Calculated properties

Formula	Space group	Method	Mean atoms-in-molecules (AIM) basin volume for Y [Å3]	Mean atoms-in-molecules (AIM) basin volume for Mn [Å3]	Mean atoms-in-molecules (AIM) basin volume for Al [Å3]	Mean atoms-in-molecules (AIM) basin volume for O [Å3]
YMn3Al4O12	Im-3	r2SCAN+U	11.4	8.4	3.1	11.3